MoMnAs (F-43m) was studied in DFT (r2SCAN), where its bulk modulus divided by modulus of rigidity equals 2.35, its compressional wave velocity equals 6.36 km s⁻¹, its speed of sound (transverse waves) equals 3.32 km s⁻¹, its Debye-averaged speed of sound equals 3.71 km s⁻¹, its Debye temperature TD equals 451 K and its minimum lattice thermal conductivity equals 1.2 W/mK.
Within DFT (r2SCAN), LaTiPt2Cu (I-4m2) is found to have an ε2^inter(0.5 eV) of 87, an ε2^inter(0.75 eV) of 51, an ε2^inter(1 eV) of 31, an ε2^inter(1.25 eV) of 23, an ε2^inter(1.5 eV) of 20 and an ε2^inter(2 eV) of 18.
Within HSE06 with r²SCAN's spin-orbit shift, HgI2 on MoSi2N4 is found to have a calculated Eg(MoSi2N4) of 2.40 eV and a calculated Eg(HgI2) of 2.56 eV.
Cu4NiGe2S7 (C2) was studied in DFT (r2SCAN), where its mean atoms-in-molecules (AIM) basin volume for Cu equals 13.4 Å^3, its mean atoms-in-molecules (AIM) basin volume for Ni equals 12.9 Å^3, its mean atoms-in-molecules (AIM) basin volume for Ge equals 13.5 Å^3 and its mean atoms-in-molecules (AIM) basin volume for S equals 22.7 Å^3.
C12H10BiBr3N2 (P-1) was studied in r²SCAN+rVV10, where its second-order elastic constant C11 equals 70.6 GPa, its second-order elastic constant C12 equals 39.3 GPa, its second-order elastic constant C13 equals 4.3 GPa, its second-order elastic constant C22 equals 38.0 GPa, its second-order elastic constant C23 equals 5.4 GPa and its second-order elastic constant C33 equals 16.5 GPa.
The 155Gd nuclear gamma resonance (NGR) spectrum of Gd2Ni12As7 (P-6) was studied in DFT (r2SCAN), where its average Mössbauer isomer shift (IS) referenced to a source in a matrix of SmPd3 equals 0.61 mm/s.
Within MVS, In2SSeTe (Pm) is found to have a calculated band-gap energy of 1.25 eV.
the crystalline Mo3VC4/a-HfO2 interface was studied in r²SCAN with HSE06 band edges (remark: a learned potential made the glass; doubtful), where its p-type barrier height equals 3.647 eV.
Within DFT (r2SCAN), SrRhGa4 (Pmma) is found to have an ε2^inter(0.5 eV) of 27, an ε2^inter(0.75 eV) of 19, an ε2^inter(1 eV) of 17, an ε2^inter(1.25 eV) of 21, an ε2^inter(1.5 eV) of 29 and an ε2^inter(2 eV) of 28.
WMo2Se4Te2 (P-6m2) was studied in r²SCAN+D3(BJ), where its unit-cell edge length a equals 3.377 Å, its unit cell dimension c equals 20.67 Å, its density ρ equals 7.704 g/cm^3 and its average nearest-neighbour interatomic distance equals 2.595 Å.
Within DFT (r2SCAN), Ca2Cu2Ga (Immm) is found to have an electrical resistivity at 300 K of 19.0 μΩ-cm.
half-Heusler LiAlSn (F-43m) was studied in DFT (r2SCAN), where its minimum aluminum–tin bond distance d_min equals 2.78 Å and its minimum lithium–tin bond distance d_min equals 2.78 Å.
K2Zr(BO3)2 (R-3m) was studied in DFT (r2SCAN), where its average Bader charge of K equals 0.86 e, its average Bader charge of Zr equals 2.75 e, its average Bader charge of B equals 2.41 e and its average Bader charge of O equals -1.55 e.
Ti2FeNiPt2Al2 (P-4m2) was studied in DFT (r2SCAN), where its d(log moment)/d(log volume) equals 1.62 and its bulk modulus −V(∂P/∂V) equals 186 GPa.
Within PET-OMat-S (machine-learned potential), ordered Sc0.8In0.2N (I4/m) is found to have a Hill-averaged shear modulus GH of 129.1 GPa, a Young's modulus E in the Hill approximation of 313.7 GPa, an elastic stiffness c11 of 341.1 GPa, an elastic stiffness c12 of 100.2 GPa, an elastic stiffness c13 of 109.1 GPa and an elastic stiffness c33 of 331.3 GPa.
Within r²SCAN+rVV10, Ba6N2Te3 (R-3c) is found to have a root mean square atomic displacement (Ba, ∥ c, 298 K) of 0.122 Å, a u_rms,⊥c(Ba, 298 K) of 0.117 Å, a root mean square atomic displacement (N, ∥ c, 298 K) of 0.104 Å, a u_rms,⊥c(N, 298 K) of 0.119 Å, a root mean square atomic displacement (Te, ∥ c, 298 K) of 0.129 Å and a u_rms,⊥c(Te, 298 K) of 0.109 Å.
Within r²SCAN+U, NiSb3(PO4)6 (R3) is found to have a d(log moment)/d(log volume) of 0.02 and a bulk modulus −V(∂P/∂V) of 72.4 GPa.
Z phase (NbCrN) (-0.8% biaxial strain in the (100) plane) was studied in revTPSS, where its electronic density of states near the Fermi level (within about 0.2 eV) equals 0.371 states/eV per atom.
Ag4Co (I4/m) was studied in AM05 (remark: doubtful: it includes the strain energy of another functional's geometry), where its ΔEf equals 0.29 eV/atom.
The 193Ir nuclear gamma resonance (NGR) spectrum of Ir4Zn (I4/m) was studied in DFT (r2SCAN), where its isomer shift (IS) at the Ir site relative to Ir metal equals -0.01 mm/s.
TiVFe4Si2 (R-3m) was studied in DFT (r2SCAN), where its net magnetic moment μ equals 0.00 Bohr magnetons per atom.
RbLaW2O8 (C2/m) was studied in hybrid DFT (HSE06), where its calculated band-gap energy equals 5.28 eV.
Within DFT (r2SCAN), ScAl2N3 (I-4m2) (-0.75% uniaxial strain along [100]) is found to have a V/N of 11.7 Å³ per atom.
Within r²SCAN+rVV10, Ba2Ta2S7 (C2/m) is found to have a per-atom electron population of the occupied Ba(5p) states of 6.0, an occupied Ba 5p band center relative to the valence band maximum of -12.13 eV, a per-atom electron population of the occupied Ta(5d) states of 3.6, a per-atom electron population of the occupied S(3p) states of 4.8 and an occupied S 3p band center relative to the valence band maximum of -1.80 eV.